First-principles data

Calculations on LaTa₂Ru₃ (P4/mmm, no. 123) with PET-OMAD-S (machine-learned potential) yield a unit cell volume of 105.0 Å³ and a number of formula units Z of 1.

With MACE-MPA-0 (machine-learned potential), we obtain for FePd₂Pt (Fmmm, no. 69) a volume of the conventional unit cell (Z = 4) of 237.2 Å³.

With r2SCAN meta-GGA, we obtain for InN a volume of the conventional unit cell (4 atoms) of 62.36 Å³.

With HSE06 hybrid DFT, we obtain for Mn₅Fe₃Co₄Sn₂Si₂ (I4̄2m, no. 121) (remark: doubtful: the cell isn't fully relaxed) a volume of the unit cell of 444.4 Å³, a number of formula units Z of 2 and a volume per atom of 13.89 Å³.

Calculations on Zr₂HfN₃ (P3̄m1, no. 164) with DFT (PBE) yield a cell volume V of 71.90 Å³ and a number of formula units Z of 1.

Calculations on LuScTa₂O₈ (P2, no. 3) with DFT (PBEsol) yield a cell volume (Z = 1) of 143.9 Å³.

Calculations on La4NiGa3 (Pmm2) with r2SCAN meta-GGA yield a unit cell volume of 211.6 Å³ and a number of atoms in the cell of 8.

With r2SCAN meta-GGA, we obtain for BaPtO₃ (P6₃cm, no. 185) a volume of the unit cell (30 atoms) of 464.7 Å³.

With r2SCAN meta-GGA, we obtain for ordered CuBS₀.₅TeSe₀.₅ (C2, no. 5) a cell volume V (16 atoms) of 294.5 Å³.

With PET-OMat-S (machine-learned potential), we obtain for GeSb₂S₂Te₂ (Pmm2, no. 25) a volume of the unit cell of 420.4 Å³ and a number of atoms in the cell of 14.

Calculations on MgRuIn (Pmmm) with SCAN yield a cell volume V of 60.06 Å³ and a number of atoms in the cell of 3.

With r2SCAN meta-GGA, we obtain for Mg2NH (Fd-3m) a conventional cell volume of 707.2 Å³ and a number of atoms in the cell of 64.

With HSE06+D3, we obtain for W3B2S9 (P-62m) a unit cell volume of 236.9 Å³, a number of atoms in the cell of 14 and a volume per atom of 16.92 Å³.

With SevenNet-0 (machine-learned potential), we obtain for La₄Ni₈CuAgSb₆ (I4̄2m, no. 121) a conventional cell volume of 785.6 Å³ and a number of atoms in the cell of 40.

Calculations on BaSrGa4O8 (P-31m) with r2SCAN meta-GGA yield a unit-cell volume of 203.8 Å³ and a number of formula units Z of 1.

Calculations on Ba₂CaLaSb₃ (Cc, no. 9) with r2SCAN+rVV10 yield a volume of the unit cell (28 atoms) of 1012 Å³.